First-principles data

1. hcp Au: SCAN+rVV10 unit cell volume 33.99 Å³, number of atoms in the cell 2
2. LaPdAl in #187: rSCAN unit cell volume (Z = 1) 70.87 Å³, volume per atom 23.62 Å³